1. CuGaLi (#194): DFT-r2SCAN unit cell volume (6 atoms) 81.12 Å³
2. Br$_6$GeK$_2$ (#87): PBEsol+D3 unit cell volume 526.2 Å³, number of atoms in the cell 18, volume per atom 29.23 Å³
3. FTl (#129): r²SCAN+rVV10 unit cell volume (4 atoms) 81.35 Å³
4. BiO$_2$SeY (#11): DFT-r2SCAN unit cell volume 193.4 Å³, number of formula units Z 2
5. Co$_4$Fe$_3$Ge (#123): DFT-r2SCAN unit cell volume 92.40 Å³, number of formula units Z 1, volume per atom 11.55 Å³
6. LaRu$_3$Si$_2$ (#191): DFT-PBE unit cell volume (Z = 1) 102.0 Å³
7. Au$_4$CaPd$_6$Y (#71): MACE-MPA-0 (machine-learned potential) unit cell volume 464.3 Å³, number of formula units Z 2
8. CdIn$_2$Sn$_6$ (#71): SevenNet-0 (machine-learned potential) unit cell volume (Z = 2) 498.7 Å³